Simulation summary

V₆PtSn (Pm3̄) | r2SCAN | total magnetic moment per formula unit: 0.00 μB
Fe₆Ga₂N (P4/mmm) | PBEsol+SOC | total magnetic moment per formula unit: 9.08 μB
Fe₈Al₃ (R3̄m) | PBEsol | total magnetic moment per formula unit: 0.00 μB
lithiated spinel LiTiO₂ | r2SCAN | total magnetic moment per formula unit: 0.1 μB
Cr₄OF₁₁ (C2) | r²SCAN+U | total magnetic moment per formula unit: 11.00 μB
PbY8Sc7O16(O2)8 (Pm) | r2SCAN | total magnetic moment per formula unit: 0.00 μB
Pb₃₁TeSe₃₂ (C2/m) | HSEsol | total magnetic moment per formula unit: 0.00 μB
Rb2USCl5 (I4mm) | r²SCAN+U | total magnetic moment per formula unit: 0.00 μB